Computed values

Within PBEsol, Cu9In2Sn (space group P-3m1, #164) is found to have a unit cell volume (Z = 1) of 164.9 Å³ and a volume per atom of 13.74 Å³.

CdHgZn2Se4 (space group P3m1, #156) was studied in r2SCAN+D3(BJ)+SOC, where its unit-cell volume equals 202.8 Å³, its number of atoms in the cell equals 8 and its volume per atom equals 25.35 Å³.

Rb3La2Ta3O12 (space group P1) was studied in r2SCAN, where its volume of the conventional unit cell equals 301.2 Å³, its number of formula units Z equals 1 and its volume per atom equals 15.06 Å³.

Within r2SCAN, Gd2RuO5 (space group Pnma, #62) is found to have a unit-cell volume of 451.8 Å³ and a number of formula units Z of 4.

CdSe (space group Fm-3m) was studied in PBEsol, where its unit cell volume equals 177.8 Å³, its number of formula units Z equals 4 and its volume per atom equals 22.22 Å³.

Within SCAN, PtNi2Si6 (space group P-3m1, #164) is found to have a cell volume V (9 atoms) of 125.5 Å³.

Within r2SCAN, Gd2O3 (space group Ia-3) is found to have a volume of the conventional unit cell of 1260 Å³, a number of atoms in the cell of 80 and a volume per atom of 15.75 Å³.

goslarite (ZnSO4·7H2O) was studied in RPBE, where its volume of the unit cell (Z = 4) equals 1086 Å³.

BaSrCl4 (space group R-3m, #166) was studied in PBEsol, where its unit cell volume (hexagonal axes) equals 530.2 Å³, its number of atoms in the cell equals 18 and its volume per atom equals 29.46 Å³.

Zr3O3N2 (space group P-1) was studied in r2SCAN, where its conventional cell volume (16 atoms) equals 230.9 Å³.

Within r2SCAN, PdAgAu2 (space group P4/mmm, #123) is found to have a cell volume V of 67.00 Å³ and a number of atoms in the cell of 4.

Within HISS, cesium bromodichloride (CsBrCl2) (space group R-3m, #166) is found to have a unit cell volume (hexagonal axes, Z = 3) of 407.6 Å³.